Computed values

HSE06 + SOC predicts that electrons in the conduction band of Cs₂LiVO₄ (cesium lithium vanadium oxide) [No. 36] (remark: The electrons are so heavy that they may hop rather than move in bands, which the calculation assumes) has a thermopower at 900 K for a doping level of 1e+18 cm⁻³ of -815 uV/K, a thermopower at 900 K for a doping level of 1e+19 cm⁻³ of -616 uV/K, a thermopower at 900 K for a doping level of 1e+20 cm⁻³ of -418 uV/K and a thermopower at 900 K for a doping level of 1e+21 cm⁻³ of -218 uV/K. r2SCAN meta-GGA gives a (001) slab of Ba₃Ga₃Si (barium gallium silicide) [No. 44] (Ba-terminated, with Ga beneath) an E_vac − EF of 2.0 eV. r2SCAN meta-GGA gives Ba2Au4GaSi3 [P-4m2] (remark: metallic, and in good metals electrons carry most of the heat) a bulk-to-shear modulus ratio of 2.14, a compressional wave velocity of 3.77 km/s, a transverse elastic wave velocity vt of 2.02 km/s, a mean acoustic wave velocity of 2.26 km/s, a θD of 241 K and a theoretical minimum κL of 0.56 W m-1 K-1. rVV10 predicts that a 2D slab of CoPtSe₄ (cobalt platinum selenide) [No. 10] (1L nanosheet) has an energy of cleavage of 0.8 J/m^2. r2SCAN meta-GGA gives BaSnSi₂O₆ [No. 63] an average frequency weighted by the Ba partial VDOS of 100 cm-1, an average frequency weighted by the Sn partial VDOS of 136 cm-1, an average frequency weighted by the Si partial VDOS of 595 cm-1 and an average frequency weighted by the O partial VDOS of 477 cm-1. r2SCAN meta-GGA gives ordered Ga₀.₅Al₀.₅P(112̄0) [No. 160] (GaAlP₂-terminated, with GaAlP₂ beneath) a surface formation energy of 1.0 J/m^2. PET-OMat-S+D3(BJ) (machine-learned potential) gives KTlCdSiS₄ [No. 23] a bulk modulus K of 33 GPa. r2SCAN with HSE06 band edges predicts that an Al atom occupying a Hf lattice site in KHfS₂F [No. 11] (in the growth environment that most promotes this defect) (remark: further charges may be stable) has a formation energy in the +3 charge state with the Fermi level at the valence band maximum of -0.48 eV, a formation energy in the +2 charge state with the Fermi level at the valence band maximum of 0.25 eV, a formation energy in the +1 charge state with the Fermi level at the valence band maximum of 0.87 eV, a formation energy in the 0 charge state with the Fermi level at the valence band maximum of 1.59 eV and a formation energy in the -1 charge state with the Fermi level at the valence band maximum of 2.56 eV.